Computed values

Within PBEsol, GaPdRhNi (F4̄3m) is found to have an energy of formation of -0.4 eV per atom.

Within r2SCAN, BaMg2In4Ga (R-3m) is found to have a states at the Fermi level of 0.44 per eV per atom.

Within HISS, Mg₂Ca₂Sr₂As₃P (Cm) is found to have a mean electron mass of 0.33 electron masses.

Within r2SCAN, Fe₆ScGe₄ (R3̄m) is found to have a density of 7.44 g/cm³, an energy above competing phases of -5 meV/atom, a cohesive energy of 4.55 eV/atom and a states at Fermi level of 0.26 per eV per atom.

Within r2SCAN, ZnPt₄MgSc₂ (R3̄m) is found to have a states at the Fermi level of 0.45 per eV per atom.

Hf₃CeO₈ (P1) was studied in r2SCAN (remark: signs depend on the cell's orientation), where its electrons' part of the Pockels coefficient (r32) equals -0.77 pm/V, its electrons' part of the Pockels coefficient (r22) equals 1.61 pm/V, its electrons' part of the Pockels coefficient (r12) equals -0.55 pm/V, its electrons' part of the Pockels coefficient (r11) equals -1.12 pm/V, its electrons' part of the Pockels coefficient (r33) equals 0.10 pm/V and its electrons' part of the Pockels coefficient (r43) equals -0.77 pm/V.

Within r2SCAN, Ir₂LaGe₂ (P4/nmm) is found to have a rms displacement at 298 K (La, c) of 0.078 Å, a rms displacement at 298 K (La, perpendicular to c) of 0.082 Å, a rms displacement at 298 K (Ir, c) of 0.071 Å, a rms displacement at 298 K (Ir, perpendicular to c) of 0.075 Å, a rms displacement at 298 K (Ge, c) of 0.077 Å and a rms displacement at 298 K (Ge, perpendicular to c) of 0.076 Å.

Within r2SCAN, Au₂V₆CN (P4/mmm) is found to have a net moment of 0.0 μB per atom.